First-principles data

Calculations on Co₃B₄ in Immm with r²SCAN yield a total magnetic moment of 0.66 μB per formula unit.

Calculations on KIr₂O₄ in P2₁/m with r²SCAN (remark: the magnetic order is undecided) yield a total magnetic moment of 0.00 μB per formula unit.

Calculations on KRh(CN)2 in Amm2 with PBEsol yield a total magnetic moment of 0.00 μB per formula unit.

Calculations on Ti₂MnSe₆ in C2/m with TASK yield a total magnetic moment of 3.09 μB per formula unit.